1. rock-salt CaTe (space group Fm-3m, No. 225): DFT (LDA) unit cell volume (Z = 4) 240.3 Å³
2. Pb5SnS4Se2 (space group P-3m1): r²SCAN+rVV10 unit-cell volume 321.2 Å³, number of atoms in the cell 12
3. PbSnSi$_2$Ge$_4$ (space group I-4, No. 82): DFT-PBE unit cell volume (Z = 2) 418.9 Å³
4. Y$_2$SrBaS$_5$ (space group Pnma, No. 62): DFT-r2SCAN volume of the unit cell 1003 Å³, number of formula units Z 4
5. BiPS (space group Pnma, No. 62): MACE-MPA-0 (machine-learned potential) (remark: doubtful: it relaxed to a cell whose proportions differ from the given one's by over 8%) unit-cell volume 295.6 Å³, number of atoms in the cell 12, volume per atom 24.63 Å³
6. InBa$_2$SbSe$_5$ (space group Cmc2$_1$, No. 36): DFT-PBEsol unit-cell volume 1052 Å³, number of formula units Z 4, volume per atom 29.23 Å³
7. Pt$_3$Ba$_2$ (space group R-3m, No. 166): r²SCAN+SOC unit cell volume (hexagonal axes, Z = 3) 425.8 Å³
8. WMo$_2$ReB$_8$ (space group Pm, No. 6): DFT-PBEsol unit cell volume 107.5 Å³, number of formula units Z 1
9. GaSr$_2$SbO$_6$ (space group C2/m, No. 12): r²SCAN+rVV10 unit cell volume 242.8 Å³, number of atoms in the cell 20
10. Pb2ZnF6 (space group Immm): DFT (LDA) unit cell volume 254.8 Å³, number of formula units Z 2
11. WMoS4 (space group P-3m1): GFN1-xTB (tight binding) conventional cell volume 207.5 Å³, number of formula units Z 2
12. In$_3$SbTe$_2$ (space group Immm, No. 71): MACE-MPA-0 (machine-learned potential) volume of the unit cell (12 atoms) 360.3 Å³, volume per atom 30.02 Å³
13. CuMg$_5$ (space group P-62m, No. 189): DFT-PBEsol volume of the unit cell 117.2 Å³, number of formula units Z 1
14. Ga$_2$BSb$_3$ (space group Imm2, No. 44): PET-MAD-S 1.6 (machine-learned potential) unit cell volume (Z = 2) 297.3 Å³
15. Si-XII: DFT-r2SCAN unit cell volume (hexagonal axes) 435.5 Å³, number of atoms in the cell 24
16. ScTiGe4 (space group Amm2): DFT-r2SCAN unit-cell volume 206.3 Å³, number of atoms in the cell 12, volume per atom 17.19 Å³
17. zircon-type LuVO4 (space group I41/amd): vdW-DF3-opt2 cell volume V 307.9 Å³, number of atoms in the cell 24, volume per atom 12.83 Å³
18. Al$_{12}$TaMg$_{16}$ (space group I-43m, No. 217): DFT-r2SCAN volume of the unit cell 1114 Å³, number of formula units Z 2
19. Zn$_2$MoO$_7$Te (space group P2$_1$, No. 4): optB88-vdW cell volume V 316.4 Å³, number of formula units Z 2
20. Ru$_2$ScBP (space group Cmcm, No. 63): MACE-MPA-0 (machine-learned potential) cell volume V 288.5 Å³, number of atoms in the cell 20
21. AlB$_3$P$_4$ (space group Cm, No. 8): PET-OMAD-S (machine-learned potential) unit cell volume (Z = 2) 217.8 Å³
22. Zn$_2$Cd$_2$MgTe$_5$ (space group R3m, No. 160): DFT-r2SCAN unit cell volume (hexagonal axes) 966.7 Å³, number of atoms in the cell 30, volume per atom 32.22 Å³
23. TiMoCoAl (space group Pmmm): r²SCAN+rVV10 volume of the conventional unit cell 54.97 Å³, number of formula units Z 1, volume per atom 13.74 Å³
24. CmFeAsO (space group P4/nmm, No. 129): DFT-r2SCAN conventional cell volume 135.9 Å³, number of atoms in the cell 8, volume per atom 16.99 Å³